At the PET-OMat-S+D3(BJ) (machine-learned potential) level, Bi₂Sc₂S₃Te₃ [Cm] shows a unit cell volume of 536.6 Å³ and a number of formula units Z of 2.

At the DFT-PBEsol level, Pb₂LaBiO₆ [C2/m] shows a unit cell volume of 324.2 Å³ and a number of formula units Z of 2.

At the DFT-PBEsol level, MoNi₃Pd₄ [P-4m2] shows a unit cell volume of 104.9 Å³ and a number of atoms in the cell of 8.

At the DFT (r2SCAN) level, LaCoN [Cmcm] shows a unit cell volume (12 atoms) of 207.0 Å³.

According to DFT (r2SCAN), Ba₃SnN [P4/mmm] has a unit cell volume of 170.0 Å³ and a number of atoms in the cell of 5.

According to SevenNet-l3i5 (machine-learned potential), Cs2AcLaSe4 [P2/m] has a unit cell volume (8 atoms) of 304.8 Å³.

According to r²SCAN+rVV10, 4Hc-TaSe₂ has a unit cell volume (12 atoms) of 267.6 Å³ and a volume per atom of 22.30 Å³.

At the MACE-MPA-0 (machine-learned potential) level, Pt₂Al₃ [P-3m1] shows a unit cell volume (5 atoms) of 80.80 Å³ and a volume per atom of 16.16 Å³.

According to PBE+D3(BJ), 1T-HfS₂ [P-3m1] has a unit cell volume (Z = 1) of 64.67 Å³ and a volume per atom of 21.56 Å³.

At the DFT (r2SCAN) level, Ca₃C₃Cl₂ [Cmcm] shows a unit cell volume (32 atoms) of 591.7 Å³ and a volume per atom of 18.49 Å³.

At the WC level, Ga₃AlN₂P₂ [Amm2] shows a unit cell volume of 248.9 Å³, a number of formula units Z of 2 and a volume per atom of 15.55 Å³.

According to SevenNet-l3i5 (machine-learned potential), SrCu [R-3m] has a unit cell volume (hexagonal axes, Z = 6) of 376.9 Å³.

At the DFT-PBEsol level, BeZn4Te5 [I-4] shows a unit cell volume (20 atoms) of 533.0 Å³.

According to hybrid DFT (HSE06), Fe₃CuNi₂Ge₂ [Fmmm] (remark: doubtful) has a unit cell volume of 396.4 Å³ and a number of atoms in the cell of 32.

According to DFT-PBEsol, Ni₃PdAu₄Bi₈ [P-3m1] has a unit cell volume (Z = 1) of 358.1 Å³.

At the MACE-MPA-0 (machine-learned potential) level, PdAu₂Sn₄ [C2/m] shows a unit cell volume of 334.3 Å³ and a number of atoms in the cell of 14.

According to DFT (r2SCAN), ScNiAl₂ [Cmcm] has a unit cell volume of 252.3 Å³ and a number of formula units Z of 4.

According to DFT-PBEsol, Pb2SeTe [R-3m] has a unit cell volume (hexagonal axes) of 368.5 Å³ and a number of formula units Z of 3.

At the PET-OMAD-S (machine-learned potential) level, Ir2Pt2GeSi3 [Pm] shows a unit cell volume of 118.4 Å³, a number of atoms in the cell of 8 and a volume per atom of 14.80 Å³.

At the DFT (r2SCAN) level, RaCO₃ [R3m] shows a unit cell volume (hexagonal axes) of 244.5 Å³ and a number of formula units Z of 3.

At the PET-MAD-S 1.6 (machine-learned potential) level, Ge7Sn [P3m1] shows a unit cell volume of 196.5 Å³ and a number of formula units Z of 1.

At the r²SCAN+rVV10 level, Cs3TeI [P21/m] shows a unit cell volume of 557.6 Å³ and a number of atoms in the cell of 10.

At the PET-OMAD-S (machine-learned potential) level, In₂Al₄P₃As₃ [P3m1] shows a unit cell volume (Z = 1) of 279.3 Å³.

At the r²SCAN+rVV10 level, Tl₄Sb₂S₅ [Cm] shows a unit cell volume (Z = 2) of 621.5 Å³ and a volume per atom of 28.25 Å³.

At the DFT (r2SCAN) level, ScMnPdPt [F-43m] shows a unit cell volume (16 atoms) of 261.8 Å³.

At the DFT (r2SCAN) level, Sc₄Ir₃Al [P4/mmm] shows a unit cell volume (8 atoms) of 136.9 Å³.

According to AM05, rock-salt TiC has a unit cell volume of 79.07 Å³, a number of atoms in the cell of 8 and a volume per atom of 9.883 Å³.

At the mBEEF level, Sr2AgAuAsPO8 [Amm2] shows a unit cell volume of 421.1 Å³ and a number of atoms in the cell of 28.

According to DFT (r2SCAN), Si5C [P2/m] has a unit cell volume of 198.1 Å³, a number of atoms in the cell of 12 and a volume per atom of 16.51 Å³.

According to hybrid DFT (HSE06), Sr₃Cu₂Sc₂O₅S₂ [I4/mmm] has a unit cell volume (Z = 2) of 430.6 Å³ and a volume per atom of 15.38 Å³.

At the LAK level, SrCaMgH₆ [P3m1] shows a unit cell volume (9 atoms) of 102.5 Å³.

According to DFT (r2SCAN), NaTaO₃ [R-3] has a unit cell volume (hexagonal axes, 30 atoms) of 384.6 Å³ and a volume per atom of 12.82 Å³.